DFT results

La2 Nb3 Si4 [P2_1/c, monoclinic] was studied in r2SCAN, where its resistivity–mean free path product along the worst axis equals 42.2 ×10⁻¹⁶ Ω m².
Ca2MgCu3 [R-3m] was studied in r2SCAN (remark: metallic, and in good metals electrons carry most of the heat), where its bulk-to-shear modulus ratio equals 2.18, its compressional wave velocity equals 4.54 km/s, its shear wave velocity equals 2.43 km/s, its average sound velocity equals 2.71 km/s, its Debye temperature equals 300 K and its glass limit of κ_lat equals 0.73 W/mK.
B1 Ca1 Co2 Ga2 [P4/mmm, tetragonal] was studied in r2SCAN, where its small-sphere absorption in water over the 400–700 nm range equals 15 μm²/μm³ and its small-sphere absorption in water over the 700–1350 nm range equals 8.0 μm²/μm³.
Within r2SCAN, Ti4CO [I41md] is found to have a compression modulus of 196 GPa.
Within vdW-DF3-opt2, ordered ZnS0.75Te0.25 [R3m, rhombohedral] (uniaxial strain ∥ [0001]: -4.5%) is found to have an average volume per atom of 21.1 A^3/atom.
Y2NiRuZn [Imm2] was studied in r2SCAN, where its resistivity–mean free path product along the worst axis equals 21.2 ×10⁻¹⁶ Ω m².
Within r²SCAN+rVV10 with HSE06 band edges, V(Te) in wurtzite zinc telluride (remark: further charges may be stable) is found to have a (0/+2) defect level above the top of the valence band of 0.76 eV, a (0/+2) defect level below the bottom of the conduction band of 1.58 eV, a (−2/0) defect level above the top of the valence band of 1.46 eV and a (−2/0) defect level below the bottom of the conduction band of 0.88 eV.
In1 Y2 Zn1 [P4/mmm, tetragonal] (uniaxial strain ∥ [001]: -2.4%) was studied in MACE-MPA-0 (machine-learned potential), where its lowest optical-branch frequency at the BZ center (negative for an imaginary mode) equals 93.23 cm⁻¹.